According to r2SCAN, Sc2FeAu (P4/mmm) has an imaginary dielectric function ε$_{2}$ (interband only) at 3 eV of 9.9 and an imaginary dielectric function ε$_{2}$ (interband only) at 5 eV of 8.0. At the r2SCAN level, Rb$_{2}$W$_{3}$O$_{12}$Te (P31c, no. 159) (at T = 600 K) shows a median speed of heat-carrying phonons along the lowest-κ direction of 1.2 km s⁻¹ and a τ$_{median}$ of heat carriers along the axis of smallest κ of 1.6 ps. At the PBEsol level, Pt2Zn2Sn (P-3m1) shows a lowest ω$_{opt}$(Γ) (< 0 if imaginary) of 86.14 cm^-1, an e-ph resistivity at 300 K (I ∥ ab) of 12.92 μΩ-cm, a phonon-limited electrical resistivity ρ$_{c}$ at 300 K of 22.86 μΩ-cm, an electron-phonon coupling strength λ of 0.572 and an electronic mean free path at T = 300 K of 7.037 nm. According to r2SCAN, AlTaB$_{4}$ (Immm, no. 71) has a CIE 1976 lightness of 74, an a* value of 2, a CIELAB b* of 3 and a CIELAB chroma C* of 4.